With HSE06, we obtain for the neutral point defect V_Sn (site 3 of 3) in Sn3HfO8 in No. 8 (periodic cell with 36 atoms) a mean outward NN displacement Δr around the defect of 0.162 angstrom and a max. displacement of host atoms of 0.211 angstrom. Calculations on the neutral point defect Ge_P in AuGeP2 in No. 122 (periodic cell with 32 atoms) with r2SCAN yield a mean outward NN displacement Δr around the defect of 0.138 angstrom and a max. displacement of host atoms of 0.263 angstrom. With HSE06, we obtain for the neutral point defect Sr_Pb in PbSr4O5 in No. 79 (periodic cell with 40 atoms) a mean outward NN displacement Δr around the defect of 0.337 angstrom and a max. displacement of host atoms of 0.425 angstrom. With r2SCAN, we obtain for a neutral S vacancy in Rb2CuTaS4 in Fddd (32-atom cell) a mean outward NN displacement Δr around the defect of -0.077 angstrom and a max. displacement of host atoms of 0.592 angstrom.